Computed values

crystal & symmetry & functional & result \\
\hline
tetragonal La₂MnGa₁₀ & I4/mmm & DFT (r2SCAN) & site moments (La) -0.06 μB; site moments (Mn) 3.09 μB \\
monoclinic CaLaBiFeO₆ & Pc & DFT (r2SCAN) & site moments (Bi) -0.07 μB; site moments (Fe) 3.74 μB \\